formula, space group, theory, CIELAB lightness L*, CIE 1976 a* coordinate, color parameter b*, CIELAB chroma
trigonal intermetallic LiBaPt2Sn2, P-3m1, DFT-r2SCAN, 80, 1, 16, 16